Calculated properties

## Zr2TiCrS8 (P-3m1, no. 164)
rev-vdW-DF2 results
remark: another spin order may be lower
magnetic moment: 2.11 μB/formula unit

## MnPt6Ni5 (P2/m)
HSE06 results
remark: another spin order may be lower
magnetic moment: 11.90 μB/formula unit

## TiTaBi2 (P4bm, no. 100)
r²SCAN+rVV10 results
magnetic moment: 0.0 μB/formula unit

## CoZnB (P6/mmm, no. 191)
r²SCAN results
magnetic moment: 0.00 μB/formula unit

## RhCo7 (P-6m2, no. 187)
r²SCAN+rVV10 results
magnetic moment: 13.44 μB/formula unit

## LiIn4P3TeS (R3m, no. 160)
r²SCAN+rVV10 results
magnetic moment: 0.00 μB/formula unit

## Cr2Ru (Fd-3m, no. 227)
r²SCAN results
magnetic moment: 0.00 μB/formula unit

## CaNiSiH (P4/nmm)
r²SCAN+rVV10 results
magnetic moment: 0.00 μB/formula unit

## Heusler Co2MnSn
r²SCAN results
magnetic moment: 5.2 μB/formula unit

## GaHfMo3O8 (P63mc, no. 186)
r²SCAN+U results
magnetic moment: 0.00 μB/formula unit

## PdNiPt2O6 (Cmmm, no. 65)
PBE+U results
magnetic moment: 0.00 μB/formula unit

## nickelous bromide (NiBr2) (R-3m, no. 166)
vdW-DF-C09 results
remark: other calculations of this phase find no net moment
magnetic moment: 2.00 μB/formula unit